Calculated properties

- In4SiTe3Se [Pa-3]: r2SCAN+rVV10 conventional cell volume (Z = 8) 2160 Å³
- cubic magnesium silicide [Fm$\bar{3}$m, No. 225]: AM05 conventional cell volume (12 atoms) 253.3 Å³
- orthorhombic TlH$_{3}$S$_{2}$ [Pmc2$_{1}$, No. 26]: r2SCAN+rVV10 conventional cell volume (Z = 2) 233.9 Å³, volume per atom 19.49 Å³
- tetragonal Ge$_{3}$Sn$_{5}$ [I$\bar{4}$2m, No. 121]: GFN1-xTB (tight binding) conventional cell volume 472.6 Å³, number of formula units Z 2
- rhombohedral Mn$_{4}$Co$_{3}$ [R$\bar{3}$, No. 148]: r2SCAN conventional cell volume (hexagonal axes) 499.4 Å³, number of formula units Z 6, volume per atom 11.89 Å³
- tetragonal SrFeCoSi$_{2}$ [I$\bar{4}$m2, No. 119]: r2SCAN conventional cell volume 167.3 Å³, number of atoms in the cell 10
- tetragonal Cs$_{2}$CaBr$_{4}$ [I4/mmm, No. 139]: r2SCAN conventional cell volume 582.7 Å³, number of atoms in the cell 14
- monoclinic Cr$_{3}$NiP$_{4}$ [Pm, No. 6]: r2SCAN conventional cell volume 101.3 Å³, number of atoms in the cell 8, volume per atom 12.66 Å³
- trigonal thorium nitride fluoride [P$\bar{3}$m1, No. 164]: r2SCAN+rVV10 conventional cell volume 191.2 Å³, number of formula units Z 4
- monoclinic ordered Ba$_{0.4}$Ca$_{0.6}$O [P2$_{1}$/m, No. 11]: r2SCAN conventional cell volume 1339 Å³, number of atoms in the cell 80
- cubic Ta$_{6}$Co$_{16}$Ge$_{7}$ [Fm$\bar{3}$m, No. 225]: r2SCAN conventional cell volume (Z = 4) 1451 Å³
- rhombohedral ordered CdS$_{0.5}$Se$_{0.5}$ [R$\bar{3}$m, No. 166]: r2SCAN conventional cell volume (hexagonal axes) 260.5 Å³, number of atoms in the cell 12
- orthorhombic ordered Cd$_{0.5}$Zn$_{0.5}$S [Amm2, No. 38]: OFR2 conventional cell volume 155.4 Å³, number of atoms in the cell 8, volume per atom 19.42 Å³
- rhombohedral Sn$_{2}$Ge$_{3}$S$_{2}$Se$_{3}$ [R3m, No. 160]: LDA (remark: doubtful: it relaxed to a cell whose proportions differ from the given one's by over 8%) conventional cell volume (hexagonal axes) 660.4 Å³, number of formula units Z 3
- orthorhombic antimony selenide [Pnma, No. 62]: PET-MAD-S 1.6+D3(BJ) (machine-learned potential) conventional cell volume 557.3 Å³, number of formula units Z 4
- monoclinic Sr$_{3}$CuMnO$_{6}$ [C2/c, No. 15]: r2SCAN+U conventional cell volume 580.8 Å³, number of atoms in the cell 44, volume per atom 13.20 Å³
- tetragonal BaMg$_{2}$Zn$_{4}$ [I4/mmm, No. 139]: r2SCAN conventional cell volume 295.5 Å³, number of atoms in the cell 14, volume per atom 21.11 Å³
- hexagonal CaCuOS [P6$_{3}$mc, No. 186]: r2SCAN conventional cell volume (8 atoms) 132.3 Å³
- orthorhombic Fe$_{2}$Co$_{3}$Pt [Cmmm, No. 65]: MACE-MPA-0 (machine-learned potential) conventional cell volume (12 atoms) 148.8 Å³
- orthorhombic zinc metagermanate [Amm2, No. 38]: HSE06 conventional cell volume 143.8 Å³, number of formula units Z 2
- alpha-BaAl$_{2}$Ge$_{2}$: r2SCAN conventional cell volume 482.2 Å³, number of atoms in the cell 20
- rhombohedral silicon carbide [R3m, No. 160]: non-SCC DFTB (tight binding) conventional cell volume (hexagonal axes, 24 atoms) 258.6 Å³, volume per atom 10.77 Å³
- trigonal Li$_{3}$BeTeBr$_{3}$ [P3m1, No. 156]: r2SCAN conventional cell volume (Z = 1) 194.8 Å³, volume per atom 24.35 Å³
- rhombohedral Sr$_{3}$Th$_{3}$NpN$_{8}$ [R$\bar{3}$m, No. 166]: r2SCAN conventional cell volume (hexagonal axes) 836.1 Å³, number of formula units Z 3
- In4Al2AsPSb4 [C2]: WC conventional cell volume (Z = 2) 728.9 Å³
- monoclinic WNiRu$_{3}$ [Cm, No. 8]: r2SCAN conventional cell volume (Z = 2) 134.9 Å³, volume per atom 13.49 Å³
- tetragonal AgP$_{3}$ [I$\bar{4}$2d, No. 122]: r2SCAN+rVV10 conventional cell volume (Z = 4) 308.3 Å³
- HfZrGeSnO8 [I-4]: PBE conventional cell volume 270.9 Å³, number of atoms in the cell 24
- cubic Mg$_{3}$Lu [Fm$\bar{3}$m, No. 225]: LDA+U conventional cell volume 356.3 Å³, number of formula units Z 4, volume per atom 22.27 Å³
- rhombohedral ordered GaTe$_{0.25}$Se$_{0.5}$S$_{0.25}$ [R3m, No. 160]: PBE+D3(BJ) conventional cell volume (hexagonal axes, 24 atoms) 598.2 Å³
- tetragonal ErS$_{2}$ [P4/nmm, No. 129]: r2SCAN conventional cell volume (6 atoms) 114.8 Å³
- trigonal Cd$_{3}$In$_{3}$As$_{2}$PSe$_{3}$ [P3m1, No. 156]: r2SCAN conventional cell volume (12 atoms) 338.0 Å³